Task: estimate the r2SCAN+rVV10 result for Cs3Nb2Br9 (space group P63/mmc, #194).
Answer: conventional cell volume (Z = 2) 926.5 Å³

Q: What does r2SCAN+rVV10 give for PbTa2O5F2 (space group Fmm2, #42)?
A: The volume of the unit cell is 505.6 Å³ and the number of formula units Z is 4.

Task: estimate the GGA-PBE result for Ca2FeSbO6 (space group P21/m) (remark: not the ground state).
Answer: volume of the unit cell (Z = 2) 242.4 Å³

Q: What does r²SCAN give for ZrTi2Mn (space group Immm, #71)?
A: The unit cell volume is 133.9 Å³ and the number of atoms in the cell is 8.

Q: What does r²SCAN give for LiYS2 (space group P3m1, #156)?
A: The cell volume (4 atoms) is 89.03 Å³.

Q: What does r²SCAN give for MoSiB4 (space group P6/mmm)?
A: The cell volume V is 53.18 Å³, the number of formula units Z is 1 and the volume per atom is 8.864 Å³.

Task: estimate the MACE-MPA-0+D3(BJ) (machine-learned potential) result for SrLa2HfO6 (space group R-3).
Answer: unit cell volume (hexagonal axes, Z = 3) 478.2 Å³ and volume per atom 15.94 Å³

Q: What does PET-OMat-S (machine-learned potential) give for SnSi4C3Ge2 (space group R3m, #160)?
A: The volume of the unit cell (hexagonal axes, Z = 3) is 469.1 Å³.

Q: What does r²SCAN give for Ga3NAs2 (space group Imm2, #44)?
A: The cell volume V is 219.6 Å³ and the number of formula units Z is 2.

Task: estimate the r2SCAN+rVV10 result for CoNiGa2 (space group Fm-3m, #225).
Answer: conventional cell volume 189.0 Å³ and number of atoms in the cell 16

Task: estimate the GGA-PBEsol result for ZnCdAl2Ga2O8 (space group C2/m, #12).
Answer: unit cell volume 292.8 Å³, number of atoms in the cell 28 and volume per atom 10.46 Å³

Q: What does r2SCAN+rVV10 give for YHSe (space group P-6m2)?
A: The unit-cell volume (3 atoms) is 49.59 Å³.